compound	symmetry	system	functional	remark	highest phonon wavenumber at q = 0 (without LO–TO splitting) [cm^-1]
SrVF7	P21/m, no. 11	-	r2SCAN	without LO-TO splitting	676
CuPt-ordered GaP0.5As0.5	-	-	PBEsol	without LO-TO splitting	350
LuTiO3	Pnma, no. 62	-	r2SCAN+U	without LO-TO splitting	642
Hg3AsSe4I	P63mc, no. 186	-	r2SCAN+rVV10	without LO-TO splitting	274
AgIn5Te8	P-42m	-	r2SCAN+rVV10	without LO-TO splitting	191
ordered SrHf0.5Zr0.5P2	P2/m, no. 10	-	HSE06	without LO-TO splitting	328
LaAlPAs	R3m	on the lattice of TlAlPAs	MACE-MPA-0+D3(BJ) (machine-learned potential)	without LO-TO splitting	486
SrMgCr(PO4)2	P-1	-	r2SCAN+U	without LO-TO splitting	1153
SrO4Cl2	Ccce, no. 68	-	HSE06+D3	without LO-TO splitting	889
Rb2TeO3	P321	+0.75% biaxial strain in the (0001) plane	PBEsol	without LO-TO splitting	742
Na2HPO3·5H2O	Pmn21, no. 31	-	r2SCAN+rVV10	without LO-TO splitting	3581
SrCa3S4	P4/mmm	-0.75% uniaxial strain along [110]	HSE06	without LO-TO splitting	289
Sr2Zn2O2SeS	P3m1	-	r2SCAN	without LO-TO splitting	610
MoTeSe	Pmn21, no. 31	-	PET-OMat-S (machine-learned potential)	without LO-TO splitting	232
Hg3BeSeTe3	Pmm2	-	PBEsol	without LO-TO splitting	447
FeC2N2S2	C2/m	+0.75% uniaxial strain along [100]	r2SCAN+rVV10	not the ground state; without LO-TO splitting	2152